First-principles data

r2SCAN run on Nb4Ru5Al (P4/mmm) finished: mean atomic volume = 15 A^3/atom
r²SCAN+U+rVV10 run on CoKRbBr₄ (P2₁/m, no. 11) finished: electron effective mass for density of states calculations = 13 m₀, effective density of states in the conduction band at 300 K = 1.1e+21 per cm³, ΔE to next CB (same spin) = 0.00 eV, effective hole mass = 6.6 m₀, hole density-of-states effective mass = 5.9 m₀, effective DOS Nv (T = 300 K) = 3.6e+20 per cm³
HSE06 run on ScLiCs₂As₂ (Ibam, no. 72) finished: computed smallest valence-to-conduction band separation at the same k-point = 1.96 eV, computed E_gap with SO coupling = 1.73 eV
r2SCAN run on Cd₂Si₂As₃P (C2, no. 5) finished: stiffness coefficient c44 = 46.0 GPa, stiffness coefficient c55 = 30.4 GPa, stiffness coefficient c66 = 50.0 GPa, stiffness coefficient c15 = -16.4 GPa, stiffness coefficient c25 = 2.8 GPa, stiffness coefficient c35 = 9.2 GPa